{"formula": "Al₂Ca₆Sn", "sg": "Immm", "xc": "r²SCAN", "shortest Al–Al bond length [angstrom]": 2.59, "Ca–Al nearest-neighbor distance [angstrom]": 3.15, "Ca–Sn nearest-neighbor distance [angstrom]": 3.33}
{"formula": "AsMn₂Ni₉", "sg": "P4/mmm", "xc": "r²SCAN", "net magnetization [μB per atom]": 1.02}
{"formula": "CsGdMnO₃", "sg": "Cmcm", "xc": "HSE06", "calculated band gap [eV]": 3.04}
{"formula": "half-Heusler NiSbZr", "xc": "r²SCAN", "remark": "metallic, and in good metals electrons carry most of the heat", "B/G": 2.19, "vl [km/s]": 5.21, "transverse acoustic velocity [km/s]": 2.77, "average sound velocity [km/s]": 3.10, "Debye temperature (ΘD) [K]": 345, "minimum lattice contribution to the thermal conductivity [W m⁻¹ K⁻¹]": 0.84}
{"formula": "CuMg₄Pt", "sg": "I422", "xc": "HSE06", "calculated band gap [eV]": 0.00}
{"formula": "Ca₄InZn₂", "sg": "R3̄m", "xc": "r²SCAN", "reflectance (λ = 450 nm) [%]": 51, "reflectance (λ = 550 nm) [%]": 59, "reflectance (λ = 633 nm) [%]": 64, "reflectance (λ = 650 nm) [%]": 68}
{"formula": "B₂CrFe₃", "sg": "Fmm2", "xc": "r²SCAN", "electron occupation of the 3d subshell per chromium atom": 5.2, "occupied Cr 3d band centre relative to EF [eV]": -2.32, "electron occupation of the 3d subshell per iron atom": 6.7, "occupied Fe 3d band centre relative to EF [eV]": -2.93, "electron occupation of the 2p subshell per boron atom": 2.7, "occupied B 2p band centre relative to EF [eV]": -4.84}
{"formula": "Sc2NiGa8", "sg": "P4/mmm", "xc": "r²SCAN", "electron occupation of the 3d subshell per scandium atom": 2.1, "occupied Sc 3d band centre relative to EF [eV]": -2.45, "electron occupation of the 3d subshell per nickel atom": 8.9, "occupied Ni 3d band centre relative to EF [eV]": -2.76, "electron occupation of the 4s subshell per gallium atom": 1.1, "occupied Ga 4s band centre relative to EF [eV]": -6.77}
{"formula": "In₃La₃Y₂", "sg": "Immm", "xc": "r²SCAN", "imaginary part of the interband dielectric function at 0.5 eV": 33, "imaginary part of the interband dielectric function at 0.75 eV": 34, "imaginary part of the interband dielectric function at 1 eV": 34, "imaginary part of the interband dielectric function at 1.25 eV": 33, "imaginary part of the interband dielectric function at 1.5 eV": 29, "imaginary part of the interband dielectric function at 2 eV": 23}
{"formula": "AgAlGeS4", "sg": "C2", "xc": "PBE0", "calculated band gap [eV]": 3.25}
{"formula": "FeNi₈Y₃", "sg": "R3̄m", "xc": "r²SCAN", "iron site moment [μ_B]": 2.82}
{"formula": "GeIrV", "sg": "F4̄3m", "xc": "LAK", "cell volume per atom [Å3/atom]": 16.6}
{"formula": "SrAcCuO4", "sg": "Cmcm", "xc": "r²SCAN", "TN [K]": 441, "mean-field ordering temperature [K]": 837, "Weiss temperature [K]": -651}
{"formula": "CuSiSm", "sg": "P6₃/mmc", "case": "(101̄2) surface, CuSi termination above 2 Sm", "xc": "r²SCAN", "surface energy σ [J m⁻²]": 1.29}
{"formula": "Sr₂CuO₃ (distrontium cuprate)", "sg": "Immm", "case": "-2% biaxial strain in the (010) plane", "xc": "r²SCAN", "D(E) averaged from about 0.2 eV below to about 0.2 eV above EF [states/eV per atom]": 0.109, "energy relative to the unstrained structure [meV per atom]": 7.959, "mean in-plane stress (negative in compression) [GPa]": -4.577}
{"formula": "PuNi2Si2", "sg": "I4/mmm", "xc": "r2SCAN+rVV10", "cell volume per atom [Å3/atom]": 14.8}
{"formula": "La2AlSi2", "sg": "Immm", "xc": "LDA", "D(E) averaged from about 0.2 eV below to about 0.2 eV above EF [states/eV per atom]": 0.695, "GH [GPa]": 50.74, "E_Hill [GPa]": 125.3, "Voigt-Reuss-Hill Poisson ratio ν_VRH": 0.235, "polycrystalline longitudinal elastic wave velocity vl [km/s]": 5.240, "isotropic aggregate VS [km/s]": 3.084}
{"formula": "La5RhZn2", "sg": "Pbam", "xc": "r²SCAN", "Vzz at the Rh nucleus [×10²¹ V/m²]": 23.0, "(Vxx − Vyy)/Vzz at the Rh site": 0.26, "Vzz at the Zn nucleus [×10²¹ V/m²]": 3.40, "(Vxx − Vyy)/Vzz at the Zn site": 0.25, "magnitude of CQ(Zn) [MHz]": 10.0, "position of the highest-frequency peak in the zinc NQR spectrum [MHz]": 2.97}
{"formula": "Co₈Ga₄NbTa₃", "sg": "Pm3̄m", "xc": "BEEF-vdW", "D(E) averaged from about 0.4 eV below to about 0.4 eV above EF [states/eV per atom]": 0.423, "degree of spin polarisation around EF [%]": 20.01, "maximum spin magnetic moment on a single atom [μ_B]": 1.007}
{"formula": "CaNiGa2", "sg": "Cmcm", "xc": "r2SCAN+DMFT at 600 K with a fixed double counting", "magnetic-ion contribution to the states at the poorer edge of the DMFT gap (0 if there is no gap or a wide band sets it) [%]": 0.00}
{"formula": "CuInZr", "sg": "P6₃mc", "xc": "r²SCAN", "CIE 1976 lightness": 75, "CIELAB red-green coordinate a*": -2, "b*": 0.00, "colour coordinate C* (CIELAB)": 2}
{"formula": "Ag₄Al₃Cu", "sg": "P2/m", "xc": "HISS", "D(E) averaged from about 0.4 eV below to about 0.4 eV above EF [states/eV per atom]": 0.210}
{"formula": "BaC₂O₄ (barium oxalate)", "sg": "P1̄", "xc": "HSE06", "calculated minimum direct energy gap [eV]": 5.05, "calculated band gap in the presence of spin-orbit coupling [eV]": 4.87}
{"formula": "Y2Ir4GaSi3", "sg": "P-4m2", "xc": "r²SCAN", "elastic constant C11 [GPa]": 247, "elastic constant C12 [GPa]": 167, "elastic constant C13 [GPa]": 147, "elastic constant C33 [GPa]": 271, "elastic constant C44 [GPa]": 61.8, "elastic constant C66 [GPa]": 71.5}